{"compound": "Ti5WRu4", "space_group": "P4/mmm, tetragonal", "system": "at the lattice parameters of V5WRu4", "method": "r2SCAN", "compression modulus [GPa]": 308}
{"compound": "CdPtRh2O6", "space_group": "Cmmm", "method": "r2SCAN", "compression modulus [GPa]": 213}
{"compound": "VRuAs", "space_group": "F-43m", "method": "r2SCAN", "compression modulus [GPa]": 198}
{"compound": "Ti4MoWNi2", "space_group": "P4/mmm, tetragonal", "method": "SevenNet-l3i5 (machine-learned potential)", "compression modulus [GPa]": 176}
{"compound": "BaMnSiSe4", "space_group": "P21/m, monoclinic", "method": "r²SCAN+rVV10", "compression modulus [GPa]": 35}
{"compound": "Sr2Si5N8", "space_group": "Pmn21, orthorhombic", "method": "r2SCAN", "compression modulus [GPa]": 169}
{"compound": "Lu6FeSb2", "space_group": "P-62m, hexagonal", "method": "r2SCAN", "compression modulus [GPa]": 69}
{"compound": "NbPCl10", "space_group": "P-1, triclinic", "method": "r²SCAN+rVV10", "compression modulus [GPa]": 12}
{"compound": "PbAlO(BO3)", "space_group": "Pnma, orthorhombic", "method": "B3LYP, Reuss's bound, as under hydrostatic pressure", "compression modulus [GPa]": 68}
{"compound": "Na2BeSe2", "space_group": "Ibam, orthorhombic", "method": "r2SCAN", "compression modulus [GPa]": 34}
{"compound": "RbKZn2Sb2", "space_group": "P-3m1", "method": "PBEsol", "compression modulus [GPa]": 29}
{"compound": "Ca2Pd2Sn", "space_group": "C2/c, monoclinic", "method": "r2SCAN", "compression modulus [GPa]": 66}
{"compound": "In2SnGeTe4", "space_group": "P1, triclinic", "method": "MACE-MPA-0 (machine-learned potential)", "compression modulus [GPa]": 39}
{"compound": "TiVO3", "space_group": "R3c, rhombohedral", "method": "r²SCAN+U+rVV10", "compression modulus [GPa]": 203}
{"compound": "Ba3Ni7B2", "space_group": "R-3m, rhombohedral", "method": "r2SCAN", "compression modulus [GPa]": 83}
{"compound": "Y4RuIn3", "space_group": "P4/mmm, tetragonal", "method": "r2SCAN", "compression modulus [GPa]": 72}
{"compound": "Ta3In", "space_group": "P4/mmm, tetragonal", "method": "HSE12s", "compression modulus [GPa]": 173}
{"compound": "Sr7Ir4O15", "space_group": "P21", "method": "r2SCAN", "compression modulus [GPa]": 122}
{"compound": "Pd8As", "space_group": "Cmmm, orthorhombic", "method": "r2SCAN", "compression modulus [GPa]": 173}
{"compound": "monoclinic ZrO2", "space_group": "P21/c", "expt.": "bulk modulus 210 GPa (ZrO2 type, 7-coordinated)", "method": "rVV10", "compression modulus [GPa]": 182}
{"compound": "Ir2AuB2", "space_group": "I4/mmm", "method": "r2SCAN", "compression modulus [GPa]": 224}
{"compound": "Cu5O2(AsO4)2", "space_group": "P-1, triclinic", "method": "r2SCAN", "compression modulus [GPa]": 93}
{"compound": "Mg2Pt3O8", "space_group": "C2/m, monoclinic", "method": "r2SCAN", "compression modulus [GPa]": 138}
{"compound": "ordered Mg0.25Zn1.75Ge", "space_group": "P-43m, cubic", "method": "PBEsol", "compression modulus [GPa]": 69}
{"compound": "Mn9Fe", "space_group": "P4/mmm, tetragonal", "method": "r2SCAN", "compression modulus [GPa]": 79}
{"compound": "Ta7In", "space_group": "Cmmm", "method": "r2SCAN", "compression modulus [GPa]": 184}
{"compound": "InAlB2N4", "space_group": "I-42m", "method": "PBEsol", "compression modulus [GPa]": 241}
{"compound": "VP2O7", "space_group": "P-1", "method": "r²SCAN+U", "compression modulus [GPa]": 44}
{"compound": "Ba3Ga2Ge2", "space_group": "Immm, orthorhombic", "method": "PBEsol", "compression modulus [GPa]": 36}
{"compound": "C24H24B2O6", "space_group": "P-1, triclinic", "method": "r²SCAN+rVV10", "compression modulus [GPa]": 15}
{"compound": "MnFeIr", "space_group": "Cmcm, orthorhombic", "method": "r2SCAN", "compression modulus [GPa]": 179}
{"compound": "CoCr2Se4", "space_group": "C2/m, monoclinic", "method": "r2SCAN", "compression modulus [GPa]": 67}